First-principles data

Within r2SCAN+U shifted to the HSE06 gap, cobalt(III) phosphate (Pca2_1) is found to have a refractive index along the a axis at 589 nm of 1.85, a refractive index for 589 nm light polarised parallel to the b-axis of 1.88 and a refractive index n in the crystallographic c direction at λ = 589 nm of 1.87.
Measurements on NaMnPO4 (Pnma) find a refractive index of 1.684 (natrophilite, at 589 nm, greatest principal value) and a refractive index of 1.674 (natrophilite, at 589 nm, middle principal value). Within r2SCAN+U shifted to the HSE06 gap, maricite sodium manganese phosphate (Pnma) is found to have a refractive index along the a axis at 589 nm of 1.67, a refractive index for 589 nm light polarised parallel to the b-axis of 1.68 and a refractive index n in the crystallographic c direction at λ = 589 nm of 1.68.
Within r2SCAN+rVV10 shifted to the HSE06 gap, Rb5AgAs2 (P6_3/mmc) is found to have a no(589 nm) of 2.68 and a refractive index n in the crystallographic c direction at λ = 589 nm of 3.90.
CeV2O6(IO3) (Pbcm) was studied in r2SCAN shifted to the HSE06 gap, where its refractive index along the a axis at 589 nm equals 1.65, its refractive index for 589 nm light polarised parallel to the b-axis equals 1.80 and its refractive index n in the crystallographic c direction at λ = 589 nm equals 1.91.
Lu2O2(O2) (C2/m) was studied in r2SCAN shifted to the HSE06 gap, where its refractive index at 30° from [001] at a wavelength of 589 nm equals 1.90, its refractive index for 589 nm light polarised parallel to the b-axis equals 1.91 and its principal refractive index at 589 nm (24° from a) equals 2.06.
(NH4)2C4N12 (C2/m) was studied in r2SCAN+rVV10 shifted to the HSE06 gap, where its refractive index at 58° from [001] at a wavelength of 589 nm equals 1.50, its refractive index for 589 nm light polarised parallel to the b-axis equals 1.83 and its principal refractive index at 589 nm (18° from a) equals 2.12.
Within r2SCAN+rVV10 shifted to the HSE06 gap, C23H22BrN3O3 (P1) is found to have a principal refractive index at 589 nm approximately along b* of 1.67, a principal refractive index at 589 nm (25° from a) of 1.76 and a refractive index at 27° from [001] at a wavelength of 589 nm of 1.86.
SrMg2BiSb (P3m1) was studied in r2SCAN shifted to the HSE06 gap+SOC, where its no(589 nm) equals 4.02 and its refractive index n in the crystallographic c direction at λ = 589 nm equals 4.16.